Zr2Rh2N [P-3m1]; r2SCAN meta-GGA; unit-cell volume 76.30 Å³; number of formula units Z 1
La2IrZn3Ga4 [No. 115]; r2SCAN meta-GGA; unit-cell volume 192.9 Å³; number of formula units Z 1; volume per atom 19.29 Å³
AlGe2Se [P-3m1]; optB86b-vdW; unit-cell volume 193.9 Å³; number of atoms in the cell 8; volume per atom 24.24 Å³
Lu3O4Cl [No. 63]; r2SCAN meta-GGA; unit-cell volume (32 atoms) 462.4 Å³
rhombohedral BaTiO3 [R3m]; rigid-ion Morse (force field) (remark: doubtful); unit-cell volume (hexagonal axes) 192.3 Å³; number of atoms in the cell 15; volume per atom 12.82 Å³
Au2CoSn [No. 225]; MACE-MPA-0 (machine-learned potential); unit-cell volume (Z = 4) 282.7 Å³; volume per atom 17.67 Å³
Sc2C [R-3m]; r2SCAN meta-GGA; unit-cell volume (hexagonal axes) 160.2 Å³; number of formula units Z 3
SrSb2O2S2 [No. 2]; r2SCAN+rVV10; unit-cell volume (Z = 2) 289.1 Å³; volume per atom 20.65 Å³
Hg5S2SeTe2 [R3m]; DFT (PBEsol); unit-cell volume (hexagonal axes, 30 atoms) 886.5 Å³
Zr6N [No. 164]; r2SCAN meta-GGA; unit-cell volume 142.9 Å³; number of atoms in the cell 7
K2PdClBr3 [No. 38]; r2SCAN meta-GGA; unit-cell volume (14 atoms) 457.9 Å³; volume per atom 32.71 Å³
MgCd2S3 [No. 44]; r2SCAN+rVV10; unit-cell volume 289.6 Å³; number of atoms in the cell 12
Sc3TaCo4 [No. 123]; SevenNet-0 (machine-learned potential); unit-cell volume 120.2 Å³; number of formula units Z 1
MgSnBi2 [No. 122]; r2SCAN+rVV10; unit-cell volume (16 atoms) 593.9 Å³; volume per atom 37.12 Å³
Sn8C4AsPSe2 [Imm2]; r2SCAN meta-GGA; unit-cell volume (32 atoms) 591.6 Å³; volume per atom 18.49 Å³
Sn5Se7 [No. 12]; HSE06 hybrid DFT; unit-cell volume (24 atoms) 664.3 Å³
Ge3TeSSe4 [No. 156]; rev-vdW-DF2; unit-cell volume 207.7 Å³; number of formula units Z 1
Pb2Si [No. 119]; PET-OMat-S (machine-learned potential); unit-cell volume (12 atoms) 419.4 Å³
MgZn2Cd3O6 [Cm]; DFT (PBEsol); unit-cell volume 333.0 Å³; number of atoms in the cell 24
MgAlSi [No. 62]; r2SCAN meta-GGA; unit-cell volume (12 atoms) 210.1 Å³
C54-TiSi2; optB86b-vdW; unit-cell volume (Z = 8) 338.2 Å³
Cd5HgTe6 [P3m1]; DFT-LDA; unit-cell volume (Z = 1) 392.0 Å³
Al3Sn2F17 [No. 8]; r2SCAN meta-GGA; unit-cell volume (Z = 2) 616.9 Å³
galaxite (MnAl2O4); r2SCAN meta-GGA; unit-cell volume 550.5 Å³; number of formula units Z 8